First-principles data

ordered Bi2Te1.5S1.5 (space group R3m) was studied in the Bethe-Salpeter equation for an X-ray absorption spectrum (on r2SCAN's bands), where its S K-edge XANES first-peak cross section (BSE) equals 0.43 Mb.
Within the Bethe-Salpeter equation for an X-ray absorption spectrum (on r2SCAN's bands), (SF3)(BF4) (space group Pnma) is found to have a S K-edge XANES first-peak cross section (BSE) of 1.43 Mb.